First-principles data

Compound & Space group & Theory & Result \\
\hline
trigonal B6N3Sb2P & P31m, no. 157 & PET-OMAD-S (machine-learned potential) & cell volume V (Z = 1) 127.1 Å³; volume per atom 10.59 Å³ \\
tetragonal Zr6Ge2O & P4/mnc, no. 128 & r²SCAN & volume of the conventional unit cell 335.5 Å³; number of formula units Z 2 \\
gamma-GaSe & R3m & optB88-vdW & unit-cell volume (hexagonal axes, Z = 6) 311.7 Å³ \\
Zn2Mo3O8 & P63mc & GGA-PBE & unit cell volume (Z = 2) 294.6 Å³ \\
orthorhombic cadmium zinc hafnium oxide (CdZnHf4O10) & Amm2, no. 38 & r²SCAN & volume of the conventional unit cell (32 atoms) 440.2 Å³ \\
hexagonal Nb2BAs & P63/mmc, no. 194 & MACE-MPA-0 (machine-learned potential) & unit cell volume (Z = 2) 118.6 Å³ \\
Mo & Im-3m & GGA-PBEsol & cell volume V 30.71 Å³; number of atoms in the cell 2 \\
rhombohedral calcium cadmium sulfide (CaCdS2) & R-3m, no. 166 & r2SCAN+rVV10 & unit cell volume (hexagonal axes, Z = 3) 256.6 Å³; volume per atom 21.38 Å³ \\